Computed values

Calculations on K4OBrI in I4mm with MACE-MPA-0 (machine-learned potential) (remark: without LO-TO splitting) yield a highest optical phonon frequency at Γ of 285 cm^-1. With r2SCAN with HSE06 band edges, we obtain for an O self-interstitial (Oᵢ) in Cu₂WO₄ (copper tungsten oxide) in P1̄, triclinic (in the growth regime where the defect forms most readily) (remark: further charges may be stable) a defect formation energy with EF halfway between the VBM and CBM of 0.87 eV. Calculations on 14H-SiC with HSE06 yield an optical dielectric constant of 6.42, a refractive index n of 2.53, an optical birefringence of 0.038, a reflectivity below the band gap of 0.188 and an optical polarizability of 3.18 Å³ per formula unit. Experimentally, SiC (moissanite, P63mc) has a refractive index of 2.69 (single crystal). Experimentally, SiC (phase not stated) has an electronic permittivity of 6.7 (table mostly at 300 K) and a size of the birefringence of 0.043 (single crystal, at 589 nm). Calculations on Cd₂Pt₃Si (cadmium platinum silicide) in R3̄m, rhombohedral with RPA@r2SCAN yield an E_form of -0.51 eV/atom. Calculations on Th₄RhTe₂Se in P2/m, monoclinic with r2SCAN+rVV10 yield a N(EF) with SOC of 0.63 per eV per atom. Calculations on TaNi₂Si₃ (tantalum nickel silicide) in P4̄m2, tetragonal with HISS yield a computed energy band gap of 0.00 eV. With optB86b-vdW, we obtain for SrSn₃Se₄ (strontium tin selenide) in R3̄m, rhombohedral an E_form of -0.85 eV/atom. Calculations on HfAgAuZn in F-43m with r²SCAN (remark: metallic, and in good metals electrons carry most of the heat) yield a Pugh ratio (K/G) of 5.86, a longitudinal sound velocity of 3.64 km s⁻¹, a shear sound velocity of 1.36 km s⁻¹, an average sound speed v_avg of 1.54 km s⁻¹, a Debye temperature θD of 177 K and a κph,min of 0.53 W m⁻¹ K⁻¹. With GFN1-xTB (tight binding), we obtain for AlGa₃NAs₃ in Pm, monoclinic (-0.5% equibiaxial strain in (001)) an E_strain of 0.404 meV/atom and a direction-averaged in-plane stress σip (positive for tension) of -0.643 GPa. With r2SCAN+rVV10 with HSE06 band edges, we obtain for the single-layer SnS₂/In (101) interface (remark: this method failed a lab check: a barrier's change between two contacts, against spectra) an electron injection barrier of 0.155 eV and a hole injection barrier of 2.308 eV. With r2SCAN+rVV10, we obtain for InSn₂Bi intermetallic in P4/mmm, tetragonal a Drude plasma energy ħΩ_p of 7.44 eV, a root-mean-square Fermi velocity of 11.0 ×10⁵ m/s, a product of electrical resistivity ρ and carrier mean free path λ of 10.5 ×10⁻¹⁶ Ω m², a minimum plasma energy ħω_p of 7.11 eV, a largest principal plasma frequency of 8.07 eV and a product of bulk resistivity and mean free path (ρ0λ) along the optimal axis of 9.32 ×10⁻¹⁶ Ω m². Calculations on PaS₄I in P2₁/m, monoclinic with r2SCAN with spin–orbit coupling yield an electronic band gap at the r2SCAN+SOC level of 0.95 eV. Calculations on LaTiN₂ (lanthanum titanium nitride) in Pmmn, orthorhombic with r²SCAN yield an energy released on reaction with solid Cu of 0.00 eV per Cu atom and a first-step copper uptake by weight of starting material of 0.0 %. Calculations on a (210)-oriented delta-Y₂Si₂O₇ surface in Pnma, orthorhombic (O-terminated, with O and O beneath) with r²SCAN yield an energy of occupied surface states above the valence band maximum of 0.61 eV, an unoccupied surface-state position below the conduction band edge of 0.58 eV and an isotropic part of the surface stress tensor (positive for tension) of 0.2 N/m. Calculations on Y₃Bi₂Sb (yttrium bismuth antimonide) in P3̄m1, trigonal with r2SCAN+rVV10 yield a Sb 5s-band center vs. EF (occupied states) of -9.30 eV, a n(Sb 5p) per atom summed over filled states of 3.9 and a Sb 5p-band center vs. EF (occupied states) of -2.45 eV. With r²SCAN, we obtain for Sc₅TeSe₅ in C2/m, monoclinic a real part of the dielectric constant at a wavelength of 633 nm of 2.9 and an imaginary part of the relative permittivity at 633 nm of 1.8. Calculations on NbCoIrGa intermetallic in I4̄m2, tetragonal with r²SCAN yield a computed energy band gap of 0.00 eV. With r²SCAN, we obtain for PtAgCuAl₅ intermetallic in P3m1, trigonal an average volume per atom of 15.7 Å^3/atom. Calculations on pyrophanite (TiMnO₃) with PBEsol+U yield a maximum polar LO phonon wavenumber of 730 cm^-1. With r²SCAN, we obtain for Cu₃Si (copper silicide) in Pm3̄m, cubic (keeping the Cu₃Ge lattice) a lowest zone-center optical phonon frequency (negative if imaginary) of 119.0 cm^-1. With r²SCAN, we obtain for ordered TiGe₁.₅Si₀.₅ in Pmma, orthorhombic (T = 600 K) a cubic anharmonic force as a percentage of the harmonic force at classical thermal displacements of 22, a percentage share of four-phonon interactions in the scattering of heat-conducting phonons of 8 and a coherence contribution to lattice thermal conductivity in percent of 4. Calculations on TaRbB₂O₆ in Pmn2₁, orthorhombic with r²SCAN yield a splitting of the top two valence bands of 0.00 eV. Calculations on Hf₆Nb₂WIn₃ intermetallic in Cmmm, orthorhombic with r²SCAN yield a ΘD (elastic) of 269.7 K. Calculations on Al₄NPAs₂ in P4̄2m, tetragonal (-1% equibiaxial strain in (001)) with HSE06 yield an average volume per atom of 18.2 Å^3/atom. Calculations on MgAg₂GeSe₄ in I4̄, tetragonal with r2SCANh yield a computed energy band gap of 1.62 eV. With PET-MAD-S 1.6 (machine-learned potential), we obtain for Na₄ZnAs₂ (sodium zinc arsenide) in R3̄m, rhombohedral (-1.6% equibiaxial strain in (0001)) an average volume per atom of 25.7 Å^3/atom. Calculations on HfOS in P2₁3, cubic with r²SCAN yield an averaged Hf self-IFC of 289 N/m, an averaged O self-IFC of 216 N/m and an averaged S self-IFC of 158 N/m. With r²SCAN, we obtain for CrMn2InN in P4/mmm an EFG tensor eigenvalue Vzz for Cr of -5.04 ×10²¹ V/m², an EFG asymmetry parameter η at the Cr site of 0.00, an abs(CQ) for Cr of 18.3 MHz, a Cr NQR frequency ν_NQR (highest line) of 9.14 MHz, an EFG tensor eigenvalue Vzz for Mn of -5.32 ×10²¹ V/m² and an EFG asymmetry parameter η at the Mn site of 0.41. Calculations on Bi₂₅FeO₄₀ (bismuth iron oxide) in P23, cubic with r2SCAN+U yield an average volume per atom of 16.3 Å^3/atom. With r2SCAN+rVV10, we obtain for GeSb₂Te₄ in Pbam, orthorhombic an averaged Ge self-IFC of 62 N/m, an averaged Sb self-IFC of 91 N/m and an averaged Te self-IFC of 74 N/m. Calculations on an Al monovacancy (V_Al) in Cu₂InAlS₄ (copper indium aluminum sulfide) in I4̄, tetragonal with HSE06 yield a (−/0) acceptor level above the valence band of 0.52 eV, a (−/0) acceptor level below the conduction band of 1.54 eV, a (2−/−) double acceptor level above the valence band of 1.02 eV, a (2−/−) double acceptor level below the conduction band of 1.05 eV, a (3−/2−) triple acceptor level above the valence band of 1.45 eV and a (3−/2−) triple acceptor level below the conduction band of 0.62 eV. Calculations on Sc₂Co₃Ga intermetallic in R3̄m, rhombohedral with r2SCAN+rVV10 yield a DOS within ~0.2 eV of EF of 1.131 states/eV per atom.